DFT results

Be4 Na10 O17 Si4 [No. 215] by r2SCAN with spin–orbit coupling → r2SCAN-calculated gap including spin-orbit effects 4.88 eV
C14H12N4O3 [No. 2] by r2SCAN with spin–orbit coupling → r2SCAN-calculated gap including spin-orbit effects 3.31 eV
iridarsenite (iridium diarsenide) [No. 14] by r2SCAN with spin–orbit coupling → r2SCAN-calculated gap including spin-orbit effects 0.87 eV [lab value: optical gap 1.0 eV (arsenopyrite type, powder, 298 K, approximate value, diffuse reflectance)]
Au1 O8 Rh1 S2 [No. 12] by r2SCAN with spin–orbit coupling → r2SCAN-calculated gap including spin-orbit effects 1.21 eV
Br1 H1 Se1 Sr1 [No. 12] by r2SCAN with spin–orbit coupling → r2SCAN-calculated gap including spin-orbit effects 3.81 eV
O12 Se3 W1 Y2 [No. 2] by r2SCAN with spin–orbit coupling → r2SCAN-calculated gap including spin-orbit effects 3.73 eV
As1 Br2 Cs5 S4 [No. 38] by r2SCAN with spin–orbit coupling → r2SCAN-calculated gap including spin-orbit effects 2.57 eV
Li2 Pb1 Se4 Th1 [No. 10] by r2SCAN with spin–orbit coupling → r2SCAN-calculated gap including spin-orbit effects 1.50 eV